According to PBE, corundum-type vanadium sesquioxide has a unit cell volume (hexagonal axes) of 296.4 Å³ and a number of formula units Z of 6. At the r²SCAN level, monoclinic Pu2AgF8 (C2/m, #12) shows a cell volume V (Z = 2) of 318.6 Å³. At the PBEsol level, Pt3Au (Cmmm) shows a unit cell volume of 123.8 Å³, a number of formula units Z of 2 and a volume per atom of 15.48 Å³. According to r²SCAN50, Cu6SnWSe4S4 (Imm2) has a unit cell volume (Z = 2) of 689.4 Å³ and a volume per atom of 21.54 Å³. According to LDA, α-sodium tetraborate has a unit cell volume (Z = 4) of 559.0 Å³. At the HSE06 level, monoclinic ZnSnPBi (Cc, #9) shows a conventional cell volume of 446.6 Å³, a number of formula units Z of 4 and a volume per atom of 27.91 Å³. At the r²SCAN level, CuSc2TaN4 (P21/m) shows a unit-cell volume of 181.4 Å³ and a number of atoms in the cell of 16. At the PBEsol level, tetragonal Ba4Ge3O10 (I4/mmm, #139) shows a volume of the unit cell (Z = 2) of 442.8 Å³. According to MACE-MPA-0 (machine-learned potential), monoclinic IrMoSe2Te2 (P2/m, #10) has a unit cell volume of 132.8 Å³ and a number of atoms in the cell of 6. According to CHGNet 0.3.0 (machine-learned potential), antifluorite distrontium silicide has a unit cell volume of 439.4 Å³, a number of formula units Z of 4 and a volume per atom of 36.62 Å³. At the r²SCAN+rVV10 level, monoclinic Na2Si7As6 (C2/m, #12) shows a volume of the conventional unit cell of 1394 Å³ and a number of formula units Z of 4. At the PBE level, triclinic Zr2TiHfO8 (P1, #1) shows a volume of the conventional unit cell (12 atoms) of 139.1 Å³. According to r²SCAN, monoclinic GeMoO4 (P21/c, #14) has a cell volume of 243.4 Å³, a number of atoms in the cell of 24 and a volume per atom of 10.14 Å³. According to GFN1-xTB (tight binding), SnSi (P63mc) has a unit cell volume of 109.9 Å³ and a number of atoms in the cell of 4. According to r²SCAN+rVV10, hexagonal TiH6C2P2O6 (P63, #173) has a unit cell volume of 415.8 Å³ and a number of atoms in the cell of 34. According to PBEsol, La2Mn3Pd9P4Te3 (P-6) has a unit cell volume of 365.4 Å³, a number of formula units Z of 1 and a volume per atom of 17.40 Å³. According to SevenNet-l3i5 (machine-learned potential), tetragonal Ca3Sr5 (I4/mmm, #139) has a unit-cell volume of 797.5 Å³ and a number of formula units Z of 2. According to r²SCAN, vanadium aluminum carbide MAX phase has a unit-cell volume (8 atoms) of 94.56 Å³. At the PBEsol level, tetragonal LiNaRb2Se2 (P-4m2, #115) shows a conventional cell volume of 168.9 Å³ and a number of formula units Z of 1. According to r²SCAN+rVV10, krausite (KFe(SO4)2·H2O) has a unit cell volume (30 atoms) of 348.6 Å³. At the PBEsol level, tetragonal Mn2CeBaO6 (P4/mmm, #123) shows a cell volume (10 atoms) of 114.8 Å³. At the r²SCAN+D4 level, tetragonal Ca2RbCsAsSb (P4mm, #99) shows a unit cell volume of 233.4 Å³ and a number of atoms in the cell of 6. According to HSE06, tetragonal PdCs2H2 (I4/mmm, #139) has a unit cell volume of 278.6 Å³ and a number of formula units Z of 2. According to r²SCAN+D4, orthorhombic iodine dioxide (IO2) (Fdd2, #43) has a cell volume V of 896.2 Å³, a number of atoms in the cell of 48 and a volume per atom of 18.67 Å³. According to r²SCAN+rVV10, orthorhombic potassium calcium fluoride (Pnma, #62) has a cell volume (Z = 4) of 325.8 Å³ and a volume per atom of 16.29 Å³. At the PBEsol level, AuZn5 (F-43m) shows a unit cell volume of 347.4 Å³ and a number of formula units Z of 4. At the rVV10 level, orthorhombic SnCu2Tl2S4 (Ibam, #72) shows a conventional cell volume of 848.5 Å³ and a number of formula units Z of 4. According to PBEsol, Be2Zn (Fd-3m) has a unit cell volume of 232.9 Å³, a number of formula units Z of 8 and a volume per atom of 9.702 Å³. At the r²SCAN+rVV10 level, CsCrGeTe3 (P21/m) shows a unit cell volume of 400.7 Å³ and a number of formula units Z of 2. According to PET-MAD-S 1.6 (machine-learned potential), tetragonal PbSiGe2 (P-4m2, #115) has a unit cell volume of 105.0 Å³ and a number of atoms in the cell of 4. According to HSE06+D3, inverse spinel magnesium indium sulfide (Imma, #74) has a unit cell volume (Z = 4) of 597.8 Å³. At the BEEF-vdW level, trigonal PtHfS3Se (P3m1, #156) shows a cell volume V (Z = 1) of 142.9 Å³.